Simulation summary

1. ordered Mg$_{0.5}$Cd$_{0.25}$Zn$_{0.25}$S in I$\bar{4}$2m, #121, H in an interstitial position (H$_{\mathrm{i}}$), optimal growth conditions for forming the defect: r²SCAN with HSE06 band edges formation energy for E$_F$ in the middle of the band gap 1.60 eV
2. S$_2$Se$_2$TaW in Cm, #8, freestanding sheet, layer count 2: r²SCAN+SOC theoretical band-gap energy 0.0 eV
3. Br$_4$Cl$_2$Fr$_2$Nb in I4/mmm, #139: HSE theoretical band-gap energy 1.6 eV
4. ordered AgGaSe$_{1.5}$Te$_{0.5}$ in R3m, #160: rVV10 volume 28 Å^3/atom